amorphous Ta2O5, C on O's site by HSE06 hybrid DFT (remark: this method failed its lab check; a learned potential made the glass; often metastable) -> site-to-site spread (1σ) of the (+1/0) transition level above the valence band maximum 0.56 eV, site-to-site spread (1σ) of the (0/-1) transition level above the valence band maximum 0.39 eV, site-to-site spread (1σ) of the (+1/-1) transition level above the valence band maximum 0.28 eV
In2O3 glass, C_O by HSE06 hybrid DFT (remark: this method failed its lab check; a learned potential made the glass; only 3 of 6 sites gave a value; often metastable) -> site-to-site spread (1σ) of the (0/-1) transition level above the valence band maximum 0.13 eV, site-to-site spread (1σ) of the (0/-2) transition level above the valence band maximum 0.24 eV